First-principles data

Within r²SCAN, Pt6Zn5In (Immm) is found to have a Pt 5d partial density of states at the Fermi level per eV per Pt atom of 0.15, a Zn 3d partial density of states at the Fermi level per eV per Zn atom of 0.008, an In 5s partial density of states at the Fermi level per eV per In atom of 0.055 and an In 5p partial density of states at the Fermi level per eV per In atom of 0.28.

Within r²SCAN, AlPdY₂ (P4/mmm) is found to have an Y 4d partial density of states at the Fermi level per eV per Y atom of 0.58, a Pd 4d partial density of states at the Fermi level per eV per Pd atom of 0.19 and an Al 3p partial density of states at the Fermi level per eV per Al atom of 0.36.